First-principles data

[r2SCAN+rVV10] tetragonal intermetallic Ca2Bi in I4/mmm, #139: S_vib at 50 K = 19.5 J/(mol K), S_vib at 100 K = 51.6 J/(mol K), S_vib at 200 K = 96.3 J/(mol K), S_vib at 298 K = 124.8 J/(mol K), S_vib at 600 K = 176.1 J/(mol K), S_vib at 1000 K = 214.2 J/(mol K)
[DFT-r2SCAN] Mg2ScNbO6 in R3: S_vib at 50 K = 4 J/(mol K), S_vib at 100 K = 26 J/(mol K), S_vib at 200 K = 93 J/(mol K), S_vib at 298 K = 159 J/(mol K), S_vib at 600 K = 307 J/(mol K), S_vib at 1000 K = 429 J/(mol K)
[r2SCAN+rVV10] rhombohedral MgAl2Se4 (magnesium aluminum selenide) in R-3m, #166: S_vib at 50 K = 23.1 J/(mol K), S_vib at 100 K = 72.1 J/(mol K), S_vib at 200 K = 156.1 J/(mol K), S_vib at 298 K = 216.3 J/(mol K), S_vib at 600 K = 331.8 J/(mol K), S_vib at 1000 K = 420.0 J/(mol K)
[DFT-r2SCAN] half-Heusler ScNiBi: S_vib at 50 K = 9.9 J/(mol K), S_vib at 100 K = 33.9 J/(mol K), S_vib at 200 K = 74.4 J/(mol K), S_vib at 298 K = 102.0 J/(mol K), S_vib at 600 K = 152.7 J/(mol K), S_vib at 1000 K = 190.8 J/(mol K)
[DFT-r2SCAN] Ca5Ga3 in I4/mcm: S_vib at 50 K = 40.0 J/(mol K), S_vib at 100 K = 121.6 J/(mol K), S_vib at 200 K = 240.8 J/(mol K), S_vib at 298 K = 316.0 J/(mol K), S_vib at 600 K = 452.8 J/(mol K), S_vib at 1000 K = 554.4 J/(mol K)
[DFT-r2SCAN] Mn23C6 in Fm-3m: S_vib at 50 K = 23 J/(mol K), S_vib at 100 K = 139 J/(mol K), S_vib at 200 K = 423 J/(mol K), S_vib at 298 K = 652 J/(mol K), S_vib at 600 K = 1116 J/(mol K), S_vib at 1000 K = 1476 J/(mol K)
[DFT-r2SCAN] CuSeO3·2H2O in P212121: S_vib at 50 K = 14 J/(mol K), S_vib at 100 K = 48 J/(mol K), S_vib at 200 K = 114 J/(mol K), S_vib at 298 K = 172 J/(mol K), S_vib at 600 K = 300 J/(mol K), S_vib at 1000 K = 412 J/(mol K)
[DFT-r2SCAN] orthorhombic Nd3GaO6 (neodymium gallium oxide) in Cmc21, #36: S_vib at 50 K = 16 J/(mol K), S_vib at 100 K = 59 J/(mol K), S_vib at 200 K = 148 J/(mol K), S_vib at 298 K = 222 J/(mol K), S_vib at 600 K = 377 J/(mol K), S_vib at 1000 K = 500 J/(mol K)
[DFT-r2SCAN] monoclinic Na2LiAlF6 (sodium lithium aluminum fluoride) in P21/c, #14: S_vib at 50 K = 11 J/(mol K), S_vib at 100 K = 51 J/(mol K), S_vib at 200 K = 141 J/(mol K), S_vib at 298 K = 216 J/(mol K), S_vib at 600 K = 372 J/(mol K), S_vib at 1000 K = 495 J/(mol K)
[DFT-r2SCAN] monoclinic As1 Cu1 O4 Tl1 in C2/c, #15: S_vib at 50 K = 32.2 J/(mol K), S_vib at 100 K = 71.4 J/(mol K), S_vib at 200 K = 135.8 J/(mol K), S_vib at 298 K = 184.8 J/(mol K), S_vib at 600 K = 289.8 J/(mol K), S_vib at 1000 K = 374.5 J/(mol K)
[r2SCAN+U] monoclinic Fe1 O10 P2 Ti2 in P21/c, #14: S_vib at 50 K = 12 J/(mol K), S_vib at 100 K = 52 J/(mol K), S_vib at 200 K = 150 J/(mol K), S_vib at 298 K = 238 J/(mol K), S_vib at 600 K = 442 J/(mol K), S_vib at 1000 K = 616 J/(mol K)
[DFT-r2SCAN] tetragonal H6 K2 N3 Na1 in P42/m, #84: S_vib at 50 K = 24 J/(mol K), S_vib at 100 K = 76 J/(mol K), S_vib at 200 K = 172 J/(mol K), S_vib at 298 K = 244 J/(mol K), S_vib at 600 K = 391 J/(mol K), S_vib at 1000 K = 511 J/(mol K)